Computed values

When orthorhombic IrRh$_{2}$Fe$_{3}$Pt$_{2}$ in Fmmm, #69 (using the IrRh$_{2}$Fe$_{3}$Co$_{2}$ cell parameters) is calculated with PBEsol+DMFT, the γ is 74.400 mJ/(mol K²).